Computed values

Q: What does DFT (PBEsol) give for Sc6WO12 in R-3?
A: The cell volume (hexagonal axes) is 637.1 Å³ and the number of atoms in the cell is 57.

Q: What does DFT (PBEsol) give for PbMgLi2 in #194?
A: The cell volume (Z = 2) is 176.8 Å³.

Task: estimate the r²SCAN+rVV10 result for AuSi in #63.
Answer: cell volume (16 atoms) 330.7 Å³

Q: What does r2SCAN meta-GGA give for Mg2Si2GeO8 in #5?
A: The cell volume (26 atoms) is 244.4 Å³.

Task: estimate the r²SCANh result for W7HfThCa23O48 in #2.
Answer: cell volume 1039 Å³ and number of atoms in the cell 80

Q: What does DFT (PBE) give for SnYLi in #216?
A: The cell volume is 344.0 Å³ and the number of formula units Z is 4.

Task: estimate the r2SCAN meta-GGA result for BiTe3 in #123.
Answer: cell volume 132.5 Å³ and number of atoms in the cell 4

Q: What does DFT (PBE) give for Al3BN4 in #215?
A: The cell volume (8 atoms) is 75.06 Å³.

Task: estimate the PET-OMAD-S (machine-learned potential) result for CuAuSrSi2 in #119.
Answer: cell volume 180.9 Å³ and number of formula units Z 2

Q: What does r2SCAN meta-GGA give for V6CSb in #148?
A: The cell volume (hexagonal axes) is 318.8 Å³ and the number of atoms in the cell is 24.

Task: estimate the r2SCAN meta-GGA result for Nb2MgO6 in #12.
Answer: cell volume (Z = 2) 223.1 Å³

Q: What does r2SCAN meta-GGA give for NaBeAsO4 in Cc?
A: The cell volume (28 atoms) is 330.7 Å³.